formula & space group & functional & result \\
\hline
monoclinic K2ZnBr4 & P21 & r2SCAN+rVV10 & 3p-projected electron count per K site in the occupied bands 6.0; mean energy of the filled potassium 3p states measured from the valence band edge -11.95 eV; 3d-projected electron count per Zn site in the occupied bands 10; mean energy of the filled zinc 3d states measured from the valence band edge -5.31 eV; 4p-projected electron count per Br site in the occupied bands 5.7; mean energy of the filled bromine 4p states measured from the valence band edge -1.15 eV \\
Sc4TeS2 & Cmcm & DFT-r2SCAN & 3p-projected electron count per S site in the occupied bands 4.7; DOS-weighted average of E − EF over occupied S 3p states -5.67 eV \\
hexagonal Cs6Ag2O & P63mc & DFT-r2SCAN & 5p-projected electron count per Cs site in the occupied bands 5.9; DOS-weighted average of E − EF over occupied Cs 5p states -10.92 eV; 4d-projected electron count per Ag site in the occupied bands 10; DOS-weighted average of E − EF over occupied Ag 4d states -4.56 eV; 2p-projected electron count per O site in the occupied bands 5.4; DOS-weighted average of E − EF over occupied O 2p states -2.45 eV \\
CsRbPaBr6 & P-31c & r2SCAN+rVV10 & 5p-projected electron count per Cs site in the occupied bands 6.0; mean energy of the filled cesium 5p states measured from the valence band edge -8.76 eV; 4p-projected electron count per Rb site in the occupied bands 6.0; mean energy of the filled rubidium 4p states measured from the valence band edge -11.48 eV; 6d-projected electron count per Pa site in the occupied bands 2.2; 5f-projected electron count per Pa site in the occupied bands 1.8 \\